Formula & Symmetry & Functional & Remark & Result & measured \\
\hline
KNpO2(NO3)3 & C2/c & HSE06 & - & clamped-ion dielectric permittivity ε(∞) 2.42; optical refractive index 1.55; birefringence δ 0.165; reflectance R (hν < E$_{g}$) 0.047; electronic contribution to the polarizability 17.5 Å³ per formula unit & - \\
Li4WO5 & I4 & r2SCAN+U & - & clamped-ion dielectric permittivity ε(∞) 3.81; lowest optical phonon frequency at Γ 174 cm⁻¹; wavenumber of the highest vibrational mode at the Brillouin zone center with TO–LO splitting 861 cm⁻¹; wavenumber of the lowest infrared-active vibration 174 cm⁻¹; static birefringence 0.92 & - \\
Ba2SrRuO6 & I4/m & HSE06 & - & clamped-ion dielectric permittivity ε(∞) 4.91; optical refractive index 2.21; birefringence δ 0.046; reflectance R (hν < E$_{g}$) 0.143; electronic contribution to the polarizability 20.9 Å³ per formula unit & - \\
MnPd$_{3}$O$_{6}$ (manganese palladium oxide) & Cmmm & PBEsol+U & - & clamped-ion dielectric permittivity ε(∞) 17.7; vibrational part of the static dielectric constant 5.19; optical refractive index 4.21; birefringence δ 0.437; reflectance R (hν < E$_{g}$) 0.379; electronic contribution to the polarizability 22.4 Å³ per formula unit & - \\
Ag$_{2}$GeTeS$_{2}$ & Imm2 & r2SCAN and r2SCAN+rVV10 & - & clamped-ion dielectric permittivity ε(∞) 9.28; vibrational part of the static dielectric constant 2.93; optical refractive index 3.05; birefringence δ 0.434; reflectance R (hν < E$_{g}$) 0.256; electronic contribution to the polarizability 26.1 Å³ per formula unit & - \\
gillespite-type SrCrSi$_{4}$O$_{10}$ & - & r2SCAN+U and HSE06 & - & clamped-ion dielectric permittivity ε(∞) 2.57; vibrational part of the static dielectric constant 3.15; optical refractive index 1.60; birefringence δ 0.013; reflectance R (hν < E$_{g}$) 0.054; electronic contribution to the polarizability 17.8 Å³ per formula unit & - \\
LiTaO3 & P-1 & HSE06 & - & clamped-ion dielectric permittivity ε(∞) 3.43; optical refractive index 1.85; birefringence δ 0.293; reflectance R (hν < E$_{g}$) 0.089; electronic contribution to the polarizability 6.55 Å³ per formula unit & LiTaO3 (R3c): electronic permittivity 4.5 (single crystal, in the basal plane, 300 K, infrared reflectivity fit), refractive index 2.18 (single crystal, at 633 nm, listed as n0), size of the birefringence 0.002 (at 632.8 nm) \\
AgBiOS & P4/nmm & HSE06 & - & clamped-ion dielectric permittivity ε(∞) 8.87; optical refractive index 2.98; birefringence δ 0.137; reflectance R (hν < E$_{g}$) 0.247; electronic contribution to the polarizability 12.4 Å³ per formula unit & - \\
LiMoS$_{2}$ (lithium molybdenum sulfide) & P-1 & r2SCAN & - & clamped-ion dielectric permittivity ε(∞) 11.6; vibrational part of the static dielectric constant 3.68; optical refractive index 3.40; birefringence δ 1.322; reflectance R (hν < E$_{g}$) 0.298; electronic contribution to the polarizability 11.5 Å³ per formula unit & - \\
cubic Sm$_{2}$O$_{3}$ & - & r2SCAN & - & clamped-ion dielectric permittivity ε(∞) 3.92; vibrational part of the static dielectric constant 9.92; optical refractive index 1.98; birefringence δ 0.000; reflectance R (hν < E$_{g}$) 0.108; electronic contribution to the polarizability 9.62 Å³ per formula unit & - \\
Ca(VO)$_{2}$(PO$_{4}$)$_{2}$ & Fdd2 & HSE06 & - & clamped-ion dielectric permittivity ε(∞) 3.54; optical refractive index 1.88; birefringence δ 0.123; reflectance R (hν < E$_{g}$) 0.093; electronic contribution to the polarizability 18.2 Å³ per formula unit & - \\
monoclinic Li$_{2}$CO$_{3}$ & - & PBE & - & clamped-ion dielectric permittivity ε(∞) 2.38 & - \\
Li$_{3}$UO$_{4}$ (lithium uranium oxide) & I4/mmm & r2SCAN+U and HSE06 & - & clamped-ion dielectric permittivity ε(∞) 3.79; vibrational part of the static dielectric constant 16.3; optical refractive index 1.95; birefringence δ 0.014; reflectance R (hν < E$_{g}$) 0.103; electronic contribution to the polarizability 9.63 Å³ per formula unit & - \\
La2MgGeO6 & R-3 & HSE06 & - & clamped-ion dielectric permittivity ε(∞) 4.12; optical refractive index 2.03; birefringence δ 0.034; reflectance R (hν < E$_{g}$) 0.116; electronic contribution to the polarizability 14.3 Å³ per formula unit & - \\
SrLa2O4 & Fd-3m & r2SCAN & - & clamped-ion dielectric permittivity ε(∞) 3.60; vibrational part of the static dielectric constant 13.3; optical refractive index 1.90; birefringence δ 0.000; reflectance R (hν < E$_{g}$) 0.096; electronic contribution to the polarizability 15.2 Å³ per formula unit & - \\
KNaLaTaO$_{5}$ & P4/nmm & HSE06 & - & clamped-ion dielectric permittivity ε(∞) 3.15; optical refractive index 1.77; birefringence δ 0.049; reflectance R (hν < E$_{g}$) 0.078; electronic contribution to the polarizability 13.9 Å³ per formula unit & - \\
CaCoTeO$_{5}$ & C2/c & r2SCAN+U and HSE06 & - & clamped-ion dielectric permittivity ε(∞) 3.58; vibrational part of the static dielectric constant 8.19; optical refractive index 1.89; birefringence δ 0.055; reflectance R (hν < E$_{g}$) 0.095; electronic contribution to the polarizability 11.5 Å³ per formula unit & - \\
Ag$_{2}$SnF$_{6}$ (silver tin fluoride) & P4$_{2}$/mnm & r2SCAN & has imaginary modes & clamped-ion dielectric permittivity ε(∞) 2.47; optical refractive index 1.57; birefringence δ 0.014; reflectance R (hν < E$_{g}$) 0.049; electronic contribution to the polarizability 11.6 Å³ per formula unit; highest polar longitudinal optical phonon frequency 575 cm⁻¹ & - \\
Ho2O2Se & P-3m1 & r2SCAN & - & clamped-ion dielectric permittivity ε(∞) 5.10; vibrational part of the static dielectric constant 8.06; optical refractive index 2.26; birefringence δ 0.001; reflectance R (hν < E$_{g}$) 0.149; electronic contribution to the polarizability 11.7 Å³ per formula unit & - \\
SrNb$_{2}$O$_{4}$ (strontium niobium oxide) & Pbcm & r2SCAN & - & clamped-ion dielectric permittivity ε(∞) 7.86; vibrational part of the static dielectric constant 3.83; optical refractive index 2.80; birefringence δ 1.076; reflectance R (hν < E$_{g}$) 0.225; electronic contribution to the polarizability 15.6 Å³ per formula unit & - \\
Bi$_{6}$MnSe$_{10}$ (bismuth manganese selenide) & R-3m & r2SCAN+rVV10 and PBEsol+U & - & clamped-ion dielectric permittivity ε(∞) 17.5; vibrational part of the static dielectric constant 35.7; optical refractive index 4.18; birefringence δ 0.776; reflectance R (hν < E$_{g}$) 0.377; electronic contribution to the polarizability 95.9 Å³ per formula unit & - \\
CuGa2AsSe2 & I-4m2 & HSE06 & - & clamped-ion dielectric permittivity ε(∞) 8.87; optical refractive index 2.98; birefringence δ 0.011; reflectance R (hν < E$_{g}$) 0.247; electronic contribution to the polarizability 23.0 Å³ per formula unit & - \\
CoV$_{5}$O$_{12}$ (cobalt vanadium oxide) & P1 & HSE06 & - & clamped-ion dielectric permittivity ε(∞) 7.11; optical refractive index 2.67; birefringence δ 0.613; reflectance R (hν < E$_{g}$) 0.206; electronic contribution to the polarizability 38.6 Å³ per formula unit & - \\
La$_{2}$SeS$_{2}$ & P-3m1 & HSE06 & - & clamped-ion dielectric permittivity ε(∞) 6.09; optical refractive index 2.47; birefringence δ 0.033; reflectance R (hν < E$_{g}$) 0.179; electronic contribution to the polarizability 20.9 Å³ per formula unit & - \\